[HSE06] Cs2F4RbTl (P2/m, #10): a-axis length = 7.180 Å, unit cell dimension b = 4.148 Å, unit-cell edge length c = 7.194 Å, ρ = 5.187 g/cc, mean nearest-neighbour distance = 2.899 Å, conventional unit-cell parameter β = 109.3 deg
[HSE06] Co3MgNiO8 (R-3m, #166): calculated minimum direct band gap = 2.45 eV
[PBEsol] AuLiNb (Cmme, #67): V/N = 16.5 A^3/atom
[r2SCAN] BaSn(BO3)2 (R-3): distance to the convex hull = 0.0 meV/atom, atomisation energy per atom = 6.08 eV/atom, ρ = 4.80 g/cc, DFT+SOC formation energy = -2.607 eV/atom